Calculated properties

r2SCAN predicts that amorphous NiCoSi alloy (atomic ratio Ni:Co:Si = 56:29:15) (remark: a learned potential made the glass; some cells are partly ordered) has an isochoric specific heat capacity from harmonic phonons at 100 K of 0.238 kJ/(kg K), an isochoric specific heat capacity from harmonic phonons at 150 K of 0.327 kJ/(kg K), an isochoric specific heat capacity from harmonic phonons at 200 K of 0.375 kJ/(kg K), an isochoric specific heat capacity from harmonic phonons at 250 K of 0.402 kJ/(kg K), an isochoric specific heat capacity from harmonic phonons at room temperature of 0.418 kJ/(kg K) and an isochoric specific heat capacity from harmonic phonons at 400 K of 0.436 kJ/(kg K).

r²SCAN+D4 gives carbon [Fd-3m, No. 227] (+2.4% uniaxial strain along [111], other dimensions held) a minimum optical phonon frequency ω_min at the Γ point (imaginary modes negative) of 1255 cm-1, an ε_∞ (isotropic average) of 5.828, a static refractive index n(0) averaged over directions of 2.414 and an extraordinary minus ordinary refractive index of 0.069. In experiments on unstrained C (diamond, Fd-3m), the electronic permittivity is 5.7 (square of refractive index) and the refractive index is 2.42 (at 514.5 nm). In experiments on unstrained C (graphite, P63/mmc), the size of the birefringence is 0.5 (single crystal).

r²SCAN+SOC predicts that Zr2FeZn [P4/mmm, No. 123] has a m_orb(Fe) for M ∥ c of 0.039 Bohr magnetons.

r²SCAN+rVV10 with HSE06 band edges predicts that a Cu_i center in Sn(PF6)F [P1, No. 1] (in the growth that favours it most) (remark: further charges may be stable) has a defect formation energy ΔH_D,q (q = +3, E_F = E_V) of -3.28 eV, a defect formation energy ΔH_D,q (q = +2, E_F = E_V) of -2.76 eV, a defect formation energy ΔH_D,q (q = +1, E_F = E_V) of -1.23 eV, a defect formation energy ΔH_D,q (q = 0, E_F = E_V) of 3.42 eV and a defect formation energy ΔH_D,q (q = -1, E_F = E_V) of 7.33 eV.

r²SCAN with HSE06 band edges gives As vacancy in Cu6Zn3As4S12 [R3] (site 9b at 0.16 0.12 1.0, in the growth that favours it most) a defect formation energy ΔH_D,q (q = +1, E_F = E_V) of 1.97 eV, a defect formation energy ΔH_D,q (q = -2, E_F = E_V) of 3.10 eV and a defect formation energy ΔH_D,q (q = -3, E_F = E_V) of 4.68 eV.

r2SCAN predicts that LaWO4Br [C2/m, No. 12] has a m_e*[100] of 1.5 m0, an electron effective mass along b of 1.8 m0 and an electron effective mass perpendicular to the ab plane of 2.3 m0.

HSE06 predicts that the (10-14) surface of CaSn(BO3)2 [R-3] (ending in O over O and B, from the bulk band edges) has a valence band maximum below the vacuum level of 8.3 eV.

r2SCAN gives Gd2MgRhO6 [P2_1/c, No. 14] a minimum Rh–O interatomic distance of 1.98 Å, a minimum Mg–O interatomic distance of 2.03 Å and a minimum Gd–O interatomic distance of 2.29 Å.

r²SCAN+SOC predicts that electron transport in CdInAsS [R3m, No. 160] (remark: The undoped crystal's own electrons and holes change the coefficient by 10 μV/K or more up to 10¹⁸ per cm³ at 900 K, and the second set's often at heavier doping and lower temperature too. Those values hang on the gap, and on giving electrons and holes the same relaxation time. r2SCAN usually makes a gap too narrow. HSE06 gives these bands a gap of 0.80 eV) has an absolute Seebeck coefficient S(T = 300 K) at doping level N = 1e+18 cm⁻³ of -164 μV/K and an absolute Seebeck coefficient S(T = 300 K) at doping level N = 1e+19 cm⁻³ of -53 μV/K.

r2SCAN gives NbRhZn [P-62m, No. 189] a 4d orbital population per Nb atom (occupied states) of 4.4, an occupied Nb 4d band centre relative to E_F of -2.28 eV, a 4d orbital population per Rh atom (occupied states) of 8.4, an occupied Rh 4d band centre relative to E_F of -2.85 eV, a 3d orbital population per Zn atom (occupied states) of 9.9 and an occupied Zn 3d band centre relative to E_F of -7.26 eV.

r2SCAN gives RhSi2O(PO4)3 [P321, No. 150] a centre wavenumber of the strongest Raman band of 205 cm-1, a percentage share of the strongest Raman line in the spectrum's area of 20, an absolute Raman efficiency of the dominant peak of 55 ×10⁻⁹ per cm per sr, a Raman scattering efficiency integrated over the whole spectrum of 270 ×10⁻⁹ per cm per sr and an average ion-clamped dielectric constant of 2.72.

HSE06 predicts that Bi5SbWO12 [P1, No. 1] (remark: doubtful: it includes the strain energy of another functional's geometry) has an energy of mixing ΔE_mix (reference states: Bi6WO12 and Sb6WO12, both in space group R-3) of -1.547 meV per atom.

HSE06 predicts that MgAgZn2(100) surface [I-4m2, No. 119] (8.2 Å film) (remark: doubtful: it includes the strain energy of another functional's geometry) has a surface energy per unit area of 0.9 J/m^2.

r2SCAN predicts that W4Ni2Rh3Ir7(114) surface [P-4m2, No. 115] (no spin) has a work function of 5.2 eV.

HSE06+SOC predicts that electron transport in Ag2InAlTe4 [I-4, No. 82] has an absolute Seebeck coefficient S(T = 300 K) at doping level N = 1e+18 cm⁻³ of -228 μV/K, an absolute Seebeck coefficient S(T = 300 K) at doping level N = 1e+19 cm⁻³ of -80 μV/K and an absolute Seebeck coefficient S(T = 300 K) at doping level N = 1e+20 cm⁻³ of -47 μV/K.

r2SCAN predicts that Hf2NbZn [P4/mmm, No. 123] has a Drude plasma frequency of 5.09 eV, an rms Fermi velocity ⟨v_F²⟩^(1/2) of 4.24 ×10⁵ m/s, a ρλ of 8.60 ×10⁻¹⁶ Ω m², an ω_p,min of 3.63 eV, a maximum plasma energy ħω_p of 5.69 eV and a resistivity–mean free path product along the best axis of 6.96 ×10⁻¹⁶ Ω m².

HSE06 predicts that YCuO3 [P63cm] has a computed band gap E_g of 0.0 eV.

r2SCAN gives Ca substituting for Tl (4-fold site) in Tl4ZrS4 [C2/m] (1 in 12) (remark: doubtful) a net spin magnetisation per cell of 0.365 Bohr magnetons and a largest local magnetic moment (spin contribution) of 0.073 Bohr magnetons.

r²SCAN+rVV10 with HSE06 band edges predicts that a V_S center in Si2SeS3 [Cm, No. 8] (site 2a at 0.89 0 0.1, in the growth that favours it most) has a defect formation energy at mid-gap of 1.55 eV.

r²SCAN+U gives cobalt hydroxyarsenate [Pnnm, No. 58] a 3d orbital population per Co atom (occupied states) of 7.2, a centroid of the occupied Co 3d PDOS (E_VBM = 0) of -2.66 eV, a 1s orbital population per H atom (occupied states) of 0.3, a centroid of the occupied H 1s PDOS (E_VBM = 0) of -6.56 eV, a 4s orbital population per As atom (occupied states) of 0.5 and a centroid of the occupied As 4s PDOS (E_VBM = 0) of -9.81 eV.

r²SCAN+rVV10 gives Y(SH)2Cl [P2_1/m, No. 11] a formation energy from the elements of -1.4 eV/atom.

PBEsol gives ReNiSn [F-43m, No. 216] a formation energy from the elements of 0.5 eV/atom.

r2SCAN predicts that Co3Ni [P6_3/mmc, No. 194] has a principal component of the electric field gradient at the cobalt site of 0.47 ×10²¹ V/m², a quadrupole asymmetry parameter for cobalt of 0.84, a Co quadrupolar coupling magnitude of 4.79 MHz and a highest pure quadrupole resonance frequency of cobalt of 0.949 MHz.

r²SCAN+rVV10 gives a-Zn–Ga–Zr–O (24.4 at.% Zn, 12.6 at.% Ga, 6.5 at.% Zr and 56.4 at.% O) (remark: a learned potential made the glass) an ion-clamped dielectric constant of 4.00 and a static dielectric constant of 14.5.